* monoclinic HfO2 (space group P21/c), C on O's site next to interstitial Cu: HSE06 (remark: the host may rearrange around C_O–Cu_i(-3); a level of C_O–Cu_i may be missing; shallow levels aren't counted) q_min (most negative stable charge) -3 e
* InGaZnO4 (space group P2/m), Zn vacancy, an ordered alloy: HSE06 (remark: shallow levels aren't counted) q_min (most negative stable charge) -2 e